DFT results

tetragonal SnMg$_2$SiN$_4$ (#82) | DFT-r2SCAN | total spin moment: 0.00 μB/formula unit
hexagonal manganese monogermanide (MnGe) (#191) | DFT (LDA) | total spin moment: 1.52 μB/formula unit
monoclinic GaRbCs$_2$O$_3$ (#12) | DFT-r2SCAN | total spin moment: 0.00 μB/formula unit
MoSSe3V (No. 156) | DFT (LDA) | total spin moment: 0.45 μB/formula unit
cubic chromium diselenide (CrSe$_2$) (#227) | rev-vdW-DF2 | total spin moment: 2.20 μB/formula unit
CsTi7Bi3 (P-3m1) | r2SCAN+rVV10 | total spin moment: 0.00 μB/formula unit
tetragonal Mn$_2$NaHS$_2$ (#107) | DFT-r2SCAN | total spin moment: 0.00 μB/formula unit
ScReNi4 (F-43m) | LDA (VWN) (remark: another spin order may be lower) | total spin moment: 1.97 μB/formula unit
rhombohedral InNa$_4$O$_2$F$_3$ (#166) | DFT-r2SCAN | total spin moment: 0.00 μB/formula unit
K2CdO2 (Pbcn) | DFT-r2SCAN | total spin moment: 0.00 μB/formula unit
MnFe$_{3}$C (Pm$\bar{3}$m) | DFT-r2SCAN | total spin moment: 11.6 μB/formula unit
cubic In$_2$ScCuCl$_6$ (#225) | DFT-r2SCAN | total spin moment: 0.00 μB/formula unit